DFT results

PBEsol run on CaLaPdAg (Pm) finished: conventional cell volume = 100.1 Å³, number of formula units Z = 1
vdW-DF-cx run on orthorhombic Se4Tl2W (C222, #21) finished: conventional cell volume = 408.5 Å³, number of formula units Z = 2
PET-MAD-S 1.6 (machine-learned potential) run on L12 Au3Pd (Pm-3m, #221) finished: conventional cell volume (4 atoms) = 68.31 Å³
PBE run on monoclinic Ge2PdSi2Ti3 (Pm, #6) finished: conventional cell volume = 129.7 Å³, number of atoms in the cell = 8